* La7In3 in Cmmm: r2SCAN+rVV10 unit-cell volume 636.8 Å³, number of atoms in the cell 20
* RbKNaBi in F-43m: SCAN+rVV10 unit-cell volume (16 atoms) 564.8 Å³
* Sc4BiSb3S4 in I4mm: OFR2 unit-cell volume 538.4 Å³, number of atoms in the cell 24
* TaRu₃ in I4/mmm: optB86b-vdW unit-cell volume (Z = 2) 116.8 Å³
* monocalcium gallate in P2/c: r2SCAN meta-GGA unit-cell volume (Z = 2) 165.9 Å³
* Cr₃PtN in Pm-3m: BEEF-vdW unit-cell volume 56.72 Å³, number of formula units Z 1
* Au₃NbS₂Se₂ in Cmm2: PET-OMat-S (machine-learned potential) unit-cell volume (Z = 2) 448.2 Å³
* Ni₃In₄ in I4/mmm: DFT-LDA unit-cell volume (14 atoms) 221.3 Å³
* Ta₂Ge₃ in C2/m: r2SCAN meta-GGA unit-cell volume 164.8 Å³, number of formula units Z 2
* Ni₂Pt₄Cu₃ in C2/m: r2SCAN meta-GGA unit-cell volume (Z = 2) 236.9 Å³
* C₂Cl₄S₂ in P2₁/c: r2SCAN+D3(BJ) unit-cell volume (Z = 2) 350.5 Å³
* Pb₂NbTiO₆ in Pmm2: DFT (PBE) unit-cell volume (10 atoms) 131.0 Å³